crystal, symmetry, method, remark, result
monoclinic TbO₂H, -, rev-vdW-DF2, 4f moments left out, net spin moment 0.0 μB per atom
AgAsF₇, Pnma, HSE06 hybrid DFT, -, largest sphere-integrated Ag moment magnitude 0.59 Bohr magnetons
ZnFe₃, Cmmm, PBEsol+DMFT, -, long-time d-shell moment in the paramagnet (maximum over sites) 1.205 Bohr magnetons; maximum short-time (τ = 0) d-shell moment 2.085 Bohr magnetons; QP mass enhancement 2.685
ScAl3N4, P3m1, PBEsol on HSE06 bands with spin–orbit coupling, -, "orientation-averaged electron mobility at 300 K 42.74 cm²/Vs; μn (⊥ c, T = 300 K) 64.01 cm²/Vs; mobility of electrons parallel to the c axis at T = 300 K 0.192 cm²/Vs; average in-plane electron mobility at 300 K (strain plane) 64.01 cm²/Vs; μn (300 K, normal to strain plane) 0.192 cm²/Vs; directionally averaged hole mobility at 300 K 45.32 cm²/Vs"